With DFT (r2SCAN), we obtain for orthorhombic La₂NiSn₃ (Pmm2) a worst-axis ρ0λ of 47.4 ×10⁻¹⁶ Ω m².

Calculations on monoclinic Pb₃ZrTi₂O₉ (Cm) with DFT (r2SCAN) (remark: signs depend on the cell's orientation) yield a r13 of -27.8 pm/V, a r62 of 23.1 pm/V, a r33 of 20.2 pm/V, a r11 of 17.4 pm/V, a r53 of 17.3 pm/V and a r42 of 12.9 pm/V.

Calculations on Va_O in a-Si–O (33.3 at.% Si and 66.7 at.% O) with hybrid DFT (HSE06) (remark: this method missed its lab check; a learned potential made the glass; HSE06 spreads holes too much in silica; often inside a band) yield a standard deviation of the vertical +1 → +2 trap level above the valence band edge, taken over sites of 0.95 eV and a standard deviation of the vertical 0 → +1 trap level above the valence band edge, taken over sites of 0.07 eV.

With DFT (r2SCAN), we obtain for pyrochlore La₂Hf₂O₇ a frequency of the strongest Raman-active phonon of 301 1/cm, a percent area of the most intense Raman band of 63, an absolute Raman scattering efficiency of the strongest line of 260 ×10⁻⁹ per cm per sr, a differential Raman cross section per unit volume summed over all lines of 410 ×10⁻⁹ per cm per sr and an average electronic contribution to the dielectric constant of 4.30.